Simulation summary

[PBEsol+DMFT] TiFe2Ga [Fm-3m], +1.5% biaxial strain in the (001) plane, other dimensions held: electronic specific heat coefficient = 21.000 mJ/(mol K²)